Computed values

Calculations on CsTl₃Cl₄ (Cmmm, no. 65) with r2SCAN+rVV10 yield an energy separation between the two highest valence bands of 0.29 eV.
With r2SCAN, we obtain for Li₄Al₂Ti₅Nb₄O₂₅ (P1, no. 1) a modulus of rigidity of 69 GPa and an E of 181 GPa.
With r2SCAN+U, we obtain for Na₂CoPt₂O₆ (C2/m, no. 12) a magnitude of the Co quadrupole coupling constant of 114 MHz and a highest zero-field quadrupole resonance frequency of the Co nuclei of 24.3 MHz.
Calculations on SrCaFeN₂ (C2/m, no. 12) with PBEsol (remark: not the ground state) yield a net spin moment of 0.40 μB per atom.